CaSmCuO3Cl (P4/nmm) was studied in r²SCAN, where its ΔE to next VB (same spin) equals 0.00 eV.

Fr2OsF6 (P-3m1, trigonal) was studied in r²SCAN, where its ΔE to next VB (same spin) equals 0.60 eV.

Y2RuO6 (P2_1/c, monoclinic) was studied in r²SCAN, where its ΔE to next VB (same spin) equals 0.00 eV.

Within r2SCAN+rVV10, FrCrTe2 (R3m, rhombohedral) is found to have a ΔE to next VB (same spin) of 0.00 eV.

InUCl5 (C2/c) was studied in r2SCAN+U, where its ΔE to next VB (same spin) equals 0.06 eV.

Within r2SCAN+U, BiCrO4 (Cmmm, orthorhombic) is found to have a ΔE to next VB (same spin) of 0.63 eV.

Rb2MnCl2F2 (I4/mmm, tetragonal) was studied in r2SCAN+U, where its ΔE to next VB (same spin) equals 0.46 eV.

Within r2SCAN+rVV10, LiTl2USe4 (P2/m, monoclinic) is found to have a ΔE to next VB (same spin) of 0.33 eV.

Na3Rh2PuS6 (C2/m, monoclinic) was studied in r²SCAN, where its ΔE to next VB (same spin) equals 0.36 eV.

Ba7EuIr2O12 (R32, rhombohedral) was studied in r²SCAN, where its ΔE to next VB (same spin) equals 0.00 eV.

Within r²SCAN, Sr2Cu2TeO6Br2 (P2_1/c, monoclinic) is found to have a ΔE to next VB (same spin) of 0.00 eV.

Within r2SCAN+rVV10, YPuBr6 (C2) is found to have a ΔE to next VB (same spin) of 0.17 eV.

Within r2SCAN+rVV10, Na2AgCeCl8 (P-1, triclinic) is found to have a ΔE to next VB (same spin) of 0.27 eV.

Within r2SCAN+U, CsCaUCl6 (P-31c, trigonal) is found to have a ΔE to next VB (same spin) of 0.00 eV.

Within r2SCAN+U, RbBa2Mn2F11 (I4/mmm) is found to have a ΔE to next VB (same spin) of 0.00 eV.

Within r²SCAN, EuB2S4 (P2_1/c, monoclinic) is found to have a ΔE to next VB (same spin) of 0.00 eV and a ΔE to VB top of opposite spin of 1.98 eV.

Within r²SCAN, K3PuO4 (Cmmm, orthorhombic) is found to have a ΔE to next VB (same spin) of 0.00 eV.

TlCe(SO4)2 (R-3m) was studied in r2SCAN+U, where its ΔE to next VB (same spin) equals 1.93 eV and its ΔE to VB top of opposite spin equals 1.96 eV.

Within r2SCAN+U, GaVO3 (Cmcm) is found to have a ΔE to next VB (same spin) of 0.05 eV.

Pb2MnSnCl8 (P2/m, monoclinic) was studied in r2SCAN+U+rVV10, where its ΔE to next VB (same spin) equals 0.18 eV.

triclinic KGdMo2O8 was studied in r²SCAN, where its ΔE to next VB (same spin) equals 0.00 eV.

RaFeIO6 (P312, trigonal) was studied in r²SCAN, where its ΔE to next VB (same spin) equals 0.08 eV.

Within r²SCAN, Ra2AcRuO6 (C2/m, monoclinic) is found to have a ΔE to next VB (same spin) of 0.01 eV.

KTl3V2Cl9 (C2/m, monoclinic) was studied in r2SCAN+U+rVV10, where its ΔE to next VB (same spin) equals 0.44 eV.

Rb2AcNpTe4 (P2/m, monoclinic) was studied in r2SCAN+rVV10, where its ΔE to next VB (same spin) equals 0.21 eV.

Within r²SCAN, Rb2NpF6 (P-31m) is found to have a ΔE to next VB (same spin) of 0.02 eV.

Within r²SCAN, Na6BiF12 (P-1, triclinic) is found to have a ΔE to next VB (same spin) of 0.07 eV and a ΔE to VB top of opposite spin of 0.03 eV.

Rb3Fe(PO4)2 (C2/m) was studied in r2SCAN+U, where its ΔE to next VB (same spin) equals 0.00 eV.

Cu2FeInS4 (I-42m, tetragonal) was studied in r²SCAN, where its ΔE to next VB (same spin) equals 0.07 eV.

Within r²SCAN, SrCuP2O7 (P21/c) is found to have a ΔE to next VB (same spin) of 0.03 eV.

hauerite (MnS2) was studied in r²SCAN, where its ΔE to next VB (same spin) equals 0.24 eV.